Calculated properties

Task: estimate the HSE06 result for magnesium hafnium titanium nitride (Mg3HfTi2N6) in C2/m, #12.
Answer: theoretical smallest direct gap 2.41 eV, theoretical band gap with SOC 1.49 eV and theoretical min. direct gap (incl. SOC) 2.40 eV

Task: estimate the HSE06 result for C13H17NO3SSe2 in P-1, #2.
Answer: theoretical smallest direct gap 2.67 eV and theoretical band gap with SOC 2.66 eV

Task: estimate the HSE06 result for C28H26N2O4Ti in C2, #5.
Answer: theoretical smallest direct gap 2.83 eV and theoretical band gap with SOC 2.79 eV

Q: What does HSE06 give for Ca9Y2O12 in C2/m?
A: The theoretical smallest direct gap is 5.05 eV, the calculated density is 3.64 g/cm3 and the energy above the lowest-energy combination of other phases is 46 meV per atom.

Q: What does r²SCAN0 give for BaO8P2Sr2 in R-3m, #166?
A: The theoretical smallest direct gap is 8.79 eV, the calculated density is 4.87 g/cm3 and the energy above the lowest-energy combination of other phases is 13 meV per atom.

Task: estimate the HSE06 result for calcium chromium nitride (Ca5CrN5) in Pbcm, #57.
Answer: theoretical smallest direct gap 1.76 eV

Task: estimate the HSE06 result for CsThSe2Cl in P21/m.
Answer: theoretical smallest direct gap 3.25 eV, theoretical band gap with SOC 3.09 eV and theoretical min. direct gap (incl. SOC) 3.14 eV

Task: estimate the HSE06 result for BrCl5RuTl2 in Fmm2, #42.
Answer: theoretical smallest direct gap 1.49 eV